DFT results

- La4CuIn (C2/c, #15): r2SCAN avg. Bader charge (La) 0.71 e, avg. Bader charge (Cu) -1.20 e, avg. Bader charge (In) -1.64 e
- Ca5Pt2In (I4/mcm, #140): r2SCAN avg. Bader charge (Ca) 1.30 e, avg. Bader charge (Pt) -1.97 e, avg. Bader charge (In) -2.59 e
- Sc4MgHf2 (R-3m, #166): r2SCAN avg. Bader charge (Mg) 0.04 e, avg. Bader charge (Hf) -0.45 e
- MoGaAl (P1, #1): r2SCAN avg. Bader charge (Mo) -0.75 e, avg. Bader charge (Ga) -0.50 e, avg. Bader charge (Al) 1.25 e